Computed values

At the PBEsol+SOC level, C15 V2Ta (Fd-3m, cubic) shows a SC gap of 0.78 meV, a relative spread of the superconducting gap of 40 %, a London penetration depth λL of 78 nm, a ξ of 31 nm, a Sommerfeld constant γ including the electron-phonon factor (1 + λ) of 18 mJ/(K² mol of formula units) and a spin-summed density of states at the Fermi energy of 1.54 per eV per atom.
According to PBEsol+SOC, AlCuIrMg3Y3 (P-6, hexagonal) has a SC gap of 0.055 meV, a London penetration depth λL of 78 nm, a ξ of 810 nm, a Sommerfeld constant γ including the electron-phonon factor (1 + λ) of 25 mJ/(K² mol of formula units), a spin-summed density of states at the Fermi energy of 0.82 per eV per atom and a Drude plasma frequency of 3.0 eV.
At the DFT (r2SCAN) level, Al5CuPdLa (Imm2, orthorhombic) shows a SC gap of 0.019 meV, a London penetration depth λL of 51 nm, a ξ of 5200 nm, a Sommerfeld constant γ including the electron-phonon factor (1 + λ) of 8.2 mJ/(K² mol of formula units), a spin-summed density of states at the Fermi energy of 0.32 per eV per atom and a Drude plasma frequency of 4.5 eV.
At the PBEsol+SOC level, Sn3Zr5B (P63/mcm, hexagonal) shows a SC gap of 0.023 meV, a London penetration depth λL of 88 nm, a ξ of 2000 nm, a Sommerfeld constant γ including the electron-phonon factor (1 + λ) of 18 mJ/(K² mol of formula units), a spin-summed density of states at the Fermi energy of 0.61 per eV per atom and a Drude plasma frequency of 2.6 eV.
At the DFT (r2SCAN) level, GaHf2Sb3 (P-4m2, tetragonal) shows a SC gap of 0.063 meV, a London penetration depth λL of 57 nm, a ξ of 1500 nm, a Sommerfeld constant γ including the electron-phonon factor (1 + λ) of 6.6 mJ/(K² mol of formula units), a spin-summed density of states at the Fermi energy of 0.33 per eV per atom and a Drude plasma frequency of 4.1 eV.
According to DFT (r2SCAN), Pd20Y3P6 (Fm-3m, cubic) has a SC gap of 0.15 meV, a relative spread of the superconducting gap of 23 %, a London penetration depth λL of 85 nm, a ξ of 300 nm, a Sommerfeld constant γ including the electron-phonon factor (1 + λ) of 48 mJ/(K² mol of formula units) and a spin-summed density of states at the Fermi energy of 0.46 per eV per atom.
According to DFT (r2SCAN), Ir2BaP2 (I4/mmm, tetragonal) has a SC gap of 0.34 meV, a relative spread of the superconducting gap of 46 %, a London penetration depth λL of 57 nm, a ξ of 210 nm, a Sommerfeld constant γ including the electron-phonon factor (1 + λ) of 9.3 mJ/(K² mol of formula units) and a spin-summed density of states at the Fermi energy of 0.49 per eV per atom.
At the PBEsol+SOC level, vulcanite CuTe shows a SC gap of 0.097 meV, a relative spread of the superconducting gap of 240 %, a London penetration depth λL of 47 nm, a ξ of 1100 nm, a Sommerfeld constant γ including the electron-phonon factor (1 + λ) of 2.5 mJ/(K² mol of formula units) and a spin-summed density of states at the Fermi energy of 0.35 per eV per atom.
According to DFT (r2SCAN), GaZr3C (Cmcm, orthorhombic) has a SC gap of 0.10 meV, a London penetration depth λL of 63 nm, a ξ of 550 nm, a Sommerfeld constant γ including the electron-phonon factor (1 + λ) of 11 mJ/(K² mol of formula units), a spin-summed density of states at the Fermi energy of 0.62 per eV per atom and a Drude plasma frequency of 3.8 eV.
According to DFT (r2SCAN), Sc2TiN3 (I4/mmm) has a SC gap of 0.19 meV, a relative spread of the superconducting gap of 320 %, a London penetration depth λL of 47 nm, a ξ of 510 nm, a Sommerfeld constant γ including the electron-phonon factor (1 + λ) of 4.6 mJ/(K² mol of formula units) and a spin-summed density of states at the Fermi energy of 0.22 per eV per atom.
According to DFT (r2SCAN), Ti5In2N3 (R-3m, rhombohedral) has a SC gap of 0.47 meV, a relative spread of the superconducting gap of 110 %, a London penetration depth λL of 85 nm, a ξ of 81 nm, a Sommerfeld constant γ including the electron-phonon factor (1 + λ) of 20 mJ/(K² mol of formula units) and a spin-summed density of states at the Fermi energy of 0.55 per eV per atom.
At the DFT (r2SCAN) level, CuTi3O (Cmcm, orthorhombic) shows a SC gap of 0.36 meV, a relative spread of the superconducting gap of 56 %, a London penetration depth λL of 87 nm, a ξ of 85 nm, a Sommerfeld constant γ including the electron-phonon factor (1 + λ) of 14 mJ/(K² mol of formula units) and a spin-summed density of states at the Fermi energy of 0.77 per eV per atom.
According to DFT (r2SCAN), RhThSi3 (I4mm, tetragonal) has a SC gap of 0.097 meV, a London penetration depth λL of 59 nm, a ξ of 880 nm, a Sommerfeld constant γ including the electron-phonon factor (1 + λ) of 5.3 mJ/(K² mol of formula units), a spin-summed density of states at the Fermi energy of 0.32 per eV per atom and a Drude plasma frequency of 4.0 eV.